Task: estimate the r²SCAN+rVV10 result for As2Cs3KRb2 [P3m1, no. 156].
Answer: effective mass of electrons in the (001) plane 0.21 m₀ and me*[001] 0.18 m₀

Task: estimate the r²SCAN result for Ga2HfO8Sr3 [P-3m1, no. 164].
Answer: n(O 2p) per atom summed over filled states 5.1 and O 2p-band center vs. VBM (occupied states) -1.94 eV

Q: What does HSE06 give for Pb2HgO2(SO4) [P-1]?
A: The calculated band gap is 3.81 eV.

Q: What does r²SCAN give for Al5Ba5Pb [P-6m2, no. 187]?
A: The bulk modulus K is 31 GPa.

Task: estimate the r²SCAN+rVV10 result for I4/mmm TaNi2(110) on F-43m CuBr(110).
Answer: shortest interatomic distance across the interface 2.35 angstrom and interface dipole barrier -0.20 eV

Q: What does r²SCAN give for Ag3ZnGa7 [C2/m]?
A: The σ_abs/V for a small spherical nanoparticle in water at λ = 400–700 nm is 8.2 μm²/μm³ and the σ_abs/V for a small spherical nanoparticle in water at λ = 700–1350 nm is 2.2 μm²/μm³.

Task: estimate the SCAN+rVV10 result for Br2Pb2Se [R-3m, no. 166].
Answer: volume 32.5 A^3/atom

Q: What does r²SCAN with HSE06 band edges give for Cl on O's site in cubic SrTiO3 [Pm-3m] (remark: further charges may be stable; The perfect crystal gains by a distortion that a defect or a carrier set off in another calculation, so it is probably unstable at 0 K, and these numbers are for the undistorted form)?
A: The transition level ε(+/0) measured from the VBM is 3.34 eV and the transition level ε(+/0) measured down from the CBM is 0.00 eV.

Task: estimate the r²SCAN+rVV10 result for PNF2 [Cmc21].
Answer: elastic stiffness constant C44 13.8 GPa, elastic stiffness constant C55 2.6 GPa and elastic stiffness constant C66 2.6 GPa

Task: estimate the r²SCAN result for Co4Ga3V [I4/mmm, no. 139].
Answer: bulk modulus K 187 GPa

Task: estimate the r²SCAN result for SbTi2Zr [Cmcm, no. 63].
Answer: ρλ figure of merit along the worst transport axis 47.1 ×10⁻¹⁶ Ω m²

Task: estimate the PBEsol result for a Cd_Al center in AgAlMo5Ru [Pmm2, no. 25] (1 in every 4 substituted).
Answer: density of states within about 0.4 eV of the Fermi energy 0.631 states/eV per atom